According to DFT (PBEsol), rock-salt mercury(II) telluride has a cell volume (Z = 4) of 216.1 Å³.
At the r2SCAN+rVV10 level, LiF2 (C2/m) shows a cell volume of 130.2 Å³ and a number of formula units Z of 4.